{"formula": "tetragonal BaMgBiF", "sg": "P4/nmm, No. 129", "xc": "r²SCAN+SOC", "valence-band spin splitting Δ_v [meV]": 0.00, "valence-band spin-splitting constant [eV Å]": 0.00, "spin splitting of the conduction band [meV]": 0.00, "spin-splitting parameter α of the conduction band [eV Å]": 0.00}
{"formula": "Na3Ca4(PO4)3(TeO3)", "sg": "P63", "xc": "r²SCAN+SOC", "valence-band spin splitting Δ_v [meV]": 3, "spin splitting of the conduction band [meV]": 20, "spin-splitting parameter α of the conduction band [eV Å]": 0.13}